Computed values

| Formula | Space group | Method | Remark | Result |
|---|---|---|---|---|
| Sc3CrO6 | R-3 | revTPSS | - | unit-cell volume (hexagonal axes) 684.6 Å³; number of formula units Z 6 |
| Pt2CoNiAl6 | Pm, #6 | SG4 | - | unit-cell volume (10 atoms) 146.6 Å³ |
| Ga3AlPBi3 | Pmm2, #25 | DFT-r2SCAN | - | unit-cell volume 229.1 Å³; number of atoms in the cell 8 |
| InAlAsSb | Pmn2_1, #31 | PET-OMAD-S (machine-learned potential) | - | unit-cell volume 228.2 Å³; number of atoms in the cell 8 |
| NaBa2O6Br | Fm-3m, #225 | MACE-MPA-0 (machine-learned potential) | - | unit-cell volume 571.2 Å³; number of formula units Z 4 |
| WC-type ZrSe | - | WC | - | unit-cell volume 39.70 Å³; number of formula units Z 1 |
| GeSb3Se6 | R3, #146 | DFT-r2SCAN | - | unit-cell volume (hexagonal axes) 954.3 Å³; number of formula units Z 3 |
| ZnSiPSb | Cc, #9 | MACE-MPA-0 (machine-learned potential) | - | unit-cell volume (16 atoms) 373.7 Å³ |
| WNbCSi | R3m, #160 | DFT-PBEsol | - | unit-cell volume (hexagonal axes) 160.8 Å³; number of atoms in the cell 12 |
| TaPd3 | Fmmm, #69 | vdW-DF3-opt1 | - | unit-cell volume 241.9 Å³; number of atoms in the cell 16; volume per atom 15.12 Å³ |
| In3Al5O12 | Ia-3d, #230 | DFT-r2SCAN | - | unit-cell volume 1658 Å³; number of formula units Z 8 |
| Na3AlP2 | Ibam | HSEsol | - | unit-cell volume (24 atoms) 528.2 Å³ |
| Ba2RuRhGe2 | P-4m2, #115 | vdW-DF-C09 | - | unit-cell volume 147.9 Å³; number of formula units Z 1 |
| MgZnC4N4S4 | I-4, #82 | DFT (LDA) | doubtful: it relaxed to a cell whose proportions differ from the given one's by over 8% | unit-cell volume 475.2 Å³; number of formula units Z 2; volume per atom 16.97 Å³ |
| Ti2Pd2LiAg | Amm2, #38 | DFT-r2SCAN | - | unit-cell volume (Z = 2) 186.4 Å³ |
| tin | P6/mmm, #191 | DFT-PBEsol | - | unit-cell volume 26.85 Å³; number of atoms in the cell 1 |